DFT results

compound & symmetry & system & theory & remark & result \\
\hline
SrLa$_{2}$Mg & P4mm & - & r2SCAN meta-GGA & - & magnetization M 0.14 μB/atom \\
AgZnPO$_{4}$ & P2$_{1}$ & Li-for-Zn substitution (Li$_{\mathrm{Zn}}$), site 2a at 0.48 0.69 0.17 & r2SCAN with HSE06 band edges & further charges may be stable & ZPL (e⁻ capture at q = 0) 2.17 eV; Franck-Condon shift d$_{FC}$ for capture of an electron by a center of charge 0 1.15 eV; mean phonon energy ħω for electron capture at q = 0 61 meV; classical ΔE$_{b}$ for nonradiative electron capture at charge 0 0.23 eV; emission maximum assuming radiative electron capture by a center of charge 0 1.02 eV; spectral width of the emission at room temperature (e⁻ capture, initial q = 0) 0.69 eV \\
MgVP$_{4}$O$_{12}$ & C2/c & - & HSE06 hybrid DFT & - & maximum magnitude of the atomic-sphere moment μ(V) 2.25 Bohr magnetons \\
infinite-layer LaNiO$_{2}$ & - & -1% biaxial strain in the (100) plane & r2SCAN meta-GGA & doubtful & lowest optical-branch frequency at the BZ center (negative for an imaginary mode) 92.61 cm-1 \\
Sc4MgCo & F-43m & - & r2SCAN meta-GGA & - & slope of ln(magnetic moment) vs. ln(volume) 6.24; bulk modulus under hydrostatic loading 64.2 GPa \\
BaCdCl$_{4}$ & P4/nbm & - & HSE06 hybrid DFT & - & calculated band gap E$_{g}$ 5.45 eV \\
Rb2Mn3S4 & Ibam & - & r2SCAN+rVV10 & - & elastic stiffness constant C$_{11}$ 60.6 GPa; elastic stiffness constant C$_{12}$ 22.7 GPa; elastic stiffness constant C$_{13}$ 16.0 GPa; elastic stiffness constant C$_{22}$ 59.5 GPa; elastic stiffness constant C$_{23}$ 21.4 GPa; elastic stiffness constant C$_{33}$ 52.6 GPa \\
InZnVF$_{6}$ (11$\bar{2}$0) & P312 & 10.7 Å film & PET-OMat-S (machine-learned potential) & - & surface energy per unit area 0.39 J/m² \\
La$_{2}$AuC$_{2}$ & C2/c & - & r2SCAN meta-GGA & - & reflectivity (450 nm) 19 %; reflectivity (550 nm) 45 %; reflectivity (633 nm) 52 %; reflectivity (650 nm) 52 % \\
AgInW2O8 & P2/c & at 300 K & r2SCAN meta-GGA & - & 50% thermal conductivity accumulation frequency 52 cm-1; 90% thermal conductivity accumulation frequency 283 cm-1 \\
Sr$_{3}$CoRuO$_{6}$ (100) & C2/c & terminated by O over SrCo, from the bulk band edges & r2SCAN+U & - & surface electron affinity χ 3.14 eV \\
MoPt$_{2}$Ni & P4/mmm & - & SOGGA & - & V/N 13.8 Å^3/atom \\